DFT results

When Mg2CdS3 in Cmc2_1 (temperature: 300) is calculated with self-consistent phonons (a learned potential corrected by r2SCAN+rVV10, on DFT's structure as the potential relaxed it when warm), the static frequency of the softest supercell mode at 300 K from SCPH with an r2SCAN-corrected MLIP is 44 cm⁻¹, the SCPH static frequency of the lowest cell-doubling phonon at 300 K with an r2SCAN-corrected MLIP is 45 cm⁻¹, the lowest static optical phonon frequency at Γ (SCPH, r²SCAN-corrected potential, 300 K) is 57 cm⁻¹, the anharmonicity measure σ at 300 K from SCPH with an r2SCAN+rVV10-corrected potential is 0.237, the equilibrium volume at 300 K (SCPH, r2SCAN-corrected MLIP) is 23.45 Å3/atom and the vibrational contribution to the free energy at 300 K by SCPH with an interatomic potential corrected to the r2SCAN level is -2.6 meV atom⁻¹.